Simulation summary

r2SCAN+U run on ferrous tungstate [Pbcn] finished: total magnetic moment per atom = 0.00 Bohr magnetons per atom
r2SCAN run on Zr₂CuB₂ [Cmmm] finished: ħω_p (intraband, unscreened) = 4.31 eV, lowest of the three principal unscreened plasma energies = 4.03 eV, lowest plasmon energy = 18.53 eV, solar energy absorption of an opaque layer = 50 %, T_vis of a 10 nm film = 36 %, spectral width of the hyperbolic regime = 0.00 eV
r2SCAN+rVV10 run on Nb₂S₉ [P1̄] finished: density of states effective mass for electrons = 3.4 mₑ, Nc at 300 K = 1.5e+20 cm⁻³, E_CB2 − E_CB1 = 0.05 eV, mh* = 3.7 mₑ, density of states effective mass of holes = 3.3 mₑ, VB effective density of states at 300 K = 1.5e+20 cm⁻³
r2SCAN + SOC run on Ag₂Cu₂TiS₄ [I4̄2m], electron transport finished: maximum PF/τ at 300 K = 13 ×10¹⁰ W/(m K² s), maximum PF/τ at 600 K = 27 ×10¹⁰ W/(m K² s), maximum PF/τ at 900 K = 32 ×10¹⁰ W/(m K² s)
r2SCAN run on Ba5Hf2N6 [P-1] finished: C45 = 4.7 GPa, C46 = -6.8 GPa, C56 = -1.9 GPa
r2SCAN+rVV10 run on Rb₂LiAlCl₆ [Fm3̄m] finished: E_form = -2.15 eV per atom
rMS-RPBEl run on Hf₂Ge [I4/mcm] (remark: doubtful: it includes the strain energy of another functional's geometry) finished: E_form = -0.71 eV per atom
r2SCAN with HSE06 band edges run on CsMgH₃ [R3̄m], strontium dopant on a cesium site, Wyckoff position 6c at (0, 0, 0.21), chemical potentials set by the host's decomposition phases (remark: further charges may be stable) finished: ΔEf(q = +1) with the Fermi energy at the VBM = -2.00 eV, ΔEf(q = -1) with the Fermi energy at the VBM = 5.99 eV
r2SCAN+rVV10 shifted to the HSE06 gap run on C₆H₁₆GaNO [P2₁] finished: real part of the refractive index for E ∥ b at 589 nm = 1.57, 589 nm refractive index for polarization 5° off the c-axis = 1.58, refractive index at 589 nm nearly parallel to a* = 1.61
r2SCAN+rVV10 run on C₄H₇N₉ [P2₁/c] finished: effective mass of electrons at an angle of 6° to the crystallographic a axis = 5.3 mₑ, effective electron mass in the b direction = 7.4 mₑ, electron effective mass along a direction 6° from the reciprocal axis c* = 10 mₑ
TASK run on MgHg₃S₂Se₂ [Fmm2] finished: computed minimum vertical band gap = 1.268 eV
r2SCAN run on MgPt₂Ga [I4/mmm], zinc dopant on a magnesium site, substituted fraction x = 1/8 finished: near-Fermi-level density of states (DOS, window half-width ≈ 0.4 eV) = 0.240 states/eV per atom
r2SCAN run on Hf₂TiZn₆ [P6/mmm] finished: C11 = 234 GPa, C12 = 58.3 GPa, C13 = 77.4 GPa, C33 = 171 GPa, C44 = 80.7 GPa
SCAN run on magnesium metasilicate post-perovskite finished: optical reflectivity at a wavelength of 589 nm = 7.653 %, RI at 589 nm = 1.765, optical extinction coefficient at a wavelength of 589 nm = 0.000, RI at 193 nm = 1.974, optical extinction coefficient at a wavelength of 193 nm = 0.053; vs measured: MgSiO3 (clinoenstatite): refractive index = 1.654 (at 589 nm, single value for biaxial crystal)
r2SCAN+rVV10 run on non-crystalline GeAsTe (atomic ratio Ge:As:Te = 44:6:50) (remark: a learned potential made the glass; this method failed its lab check; its conductivities tend to be low) finished: harmonic Allen-Feldman heat conductivity at 300 K = 0.166 W m⁻¹ K⁻¹, coefficient of thermal diffusivity at 300 K = 0.126 mm²/s
r2SCAN run on Sc₂AgIn₃ [Pmm2] finished: 3d orbital population per Sc atom (occupied states) = 1.9, occupied Sc 3d band centre relative to EF = -1.45 eV, 4d orbital population per Ag atom (occupied states) = 9.8, occupied Ag 4d band centre relative to EF = -5.23 eV, 5s orbital population per In atom (occupied states) = 1.1, occupied In 5s band centre relative to EF = -6.14 eV
r2SCAN + SOC run on Ba₃YRhO₆ [R3̄c], hole carriers (remark: The holes are so heavy that they may hop rather than move in bands, which the calculation assumes) finished: Seebeck coefficient α for a doping density of 1e+18/cm³ at 300 K = 785 μV/K, Seebeck coefficient α for a doping density of 1e+19/cm³ at 300 K = 587 μV/K, Seebeck coefficient α for a doping density of 1e+20/cm³ at 300 K = 388 μV/K, Seebeck coefficient α for a doping density of 1e+21/cm³ at 300 K = 187 μV/K
r2SCAN+rVV10 run on Ba₂CaSb₂ [Ibam] finished: pressure coefficient of the band gap dE_g/dP = -67.6 meV/GPa, computed volumetric deformation potential of the energy gap = 1.99 eV, computed dE_g^dir/d ln V = 1.99 eV, B = 29.4 GPa
r2SCAN run on Y₂Ru₃Al [P6₃/mmc] finished: main component Vzz of the EFG tensor at Al = -2.00 ×10²¹ V/m², asymmetry parameter of the electric field gradient at Al = 0.00, absolute value of eQV_zz/h at the aluminum nucleus = 7.09 MHz, highest-frequency Al NQR line = 2.13 MHz
r2SCAN run on Ba₃Eu₂Si₂N₆ [C2/c] finished: ΔE_hull = 16 meV per atom, cohesive energy (E_coh) = 4.93 eV per atom, theoretical density = 6.13 g cm⁻³
r2SCAN+rVV10 run on CaLa₅Te₈ [I4̄] finished: ⟨q_Bader⟩(Ca) = 1.47 e, ⟨q_Bader⟩(La) = 1.66 e, ⟨q_Bader⟩(Te) = -1.22 e
r2SCAN run on Mg2Cd2ZnSe5 [Imm2], on the lattice of Mg2Cd2ZnS5 finished: median of the optical transition energies = 6.533 eV
r2SCAN run on Y₂Ir₅GaB₂ [P4/mbm] finished: G-modulus = 100 GPa, modulus of elasticity = 261 GPa, Poisson's ratio = 0.30, theoretical density = 14.3 g cm⁻³, B = 218 GPa, universal anisotropy index A^U = 0.13
HSE06 run on K2Hg3Si2S8 [C2] finished: computed Eg = 2.43 eV